When Li2HfCl6 (No. 162) is calculated with r²SCAN+rVV10, the unit cell volume (Z = 1) is 190.1 Å³ and the volume per atom is 21.12 Å³.
When ordered GaP0.4As0.6 (No. 44) is calculated with r2SCAN, the unit cell volume is 434.0 Å³ and the number of atoms in the cell is 20.
When ZnHg3SSe2Te (No. 25) is calculated with PET-OMAD-S (machine-learned potential), the cell volume is 218.4 Å³ and the number of formula units Z is 1.
We ran r2SCAN on La8I4Br3 (No. 187) and found that its cell volume V is 495.9 Å³, its number of formula units Z is 1 and its volume per atom is 33.06 Å³.
When HfWO5 (No. 6) is calculated with SCAN, the cell volume is 177.0 Å³, the number of atoms in the cell is 14 and the volume per atom is 12.64 Å³.
We ran PET-MAD-S 1.6 (machine-learned potential) on Nb2WCN2 (P3m1) and found that its unit cell volume (6 atoms) is 64.95 Å³.
We ran r2SCAN on ZrTiGe2N5 (P21/m) and found that its cell volume is 637.2 Å³ and its number of atoms in the cell is 54.
When ZrSi5N8 (No. 6) is calculated with PBEsol, the unit-cell volume (Z = 1) is 160.7 Å³.
We ran r²SCAN+U on KCaPuF6 (No. 163) and found that its unit cell volume (Z = 2) is 339.1 Å³.
We ran r2SCAN on RaRh4O8 (No. 166) and found that its unit cell volume (hexagonal axes) is 615.0 Å³ and its number of formula units Z is 3.
We ran r2SCAN on MgAl2SnP4 (No. 82) and found that its unit cell volume is 361.0 Å³ and its number of formula units Z is 2.
When Ca8PtGe15O40 (No. 8) is calculated with r²SCANh, the volume of the conventional unit cell (128 atoms) is 1381 Å³.
When AgBi2 (No. 140) is calculated with r²SCAN+rVV10, the volume of the conventional unit cell is 313.0 Å³ and the number of formula units Z is 4.
We ran r²SCAN+rVV10 on Ta2Pd (I4/mcm) and found that its unit-cell volume is 205.6 Å³, its number of formula units Z is 4 and its volume per atom is 17.14 Å³.
When B2 RhGa (Pm-3m) is calculated with AM05, the unit cell volume (2 atoms) is 26.76 Å³.
We ran PET-OMAD-S (machine-learned potential) on TiHfS4 (No. 22) and found that its volume of the unit cell is 497.4 Å³ and its number of formula units Z is 4.
When CaBiO3 (No. 148) is calculated with PBEsol+D3, the unit cell volume (hexagonal axes, 30 atoms) is 458.6 Å³.
We ran HSE06 on Ni2Pd2Au3In2 (No. 8) and found that its unit cell volume is 286.7 Å³ and its number of formula units Z is 2.
When Sn2Zn4SSe5 (No. 8) is calculated with PET-MAD-S 1.6 (machine-learned potential), the conventional cell volume is 614.2 Å³, the number of formula units Z is 2 and the volume per atom is 25.59 Å³.
When IrS2 (Pnma) is calculated with r²SCANh, the unit cell volume is 399.1 Å³ and the number of formula units Z is 8.
We ran r2SCAN on Co8Fe4AlSi3 (No. 221) and found that its cell volume is 176.9 Å³ and its number of atoms in the cell is 16.
When U2Pt2In (No. 127) is calculated with LDA (remark: not the ground state), the unit-cell volume is 206.3 Å³ and the number of formula units Z is 2.
We ran r2SCAN on Ba3Ir4In4 (No. 217) and found that its conventional cell volume (Z = 2) is 569.8 Å³.
We ran r²SCAN+rVV10 on BaLa2ZnTeSe4 (No. 140) and found that its conventional cell volume (Z = 4) is 1018 Å³.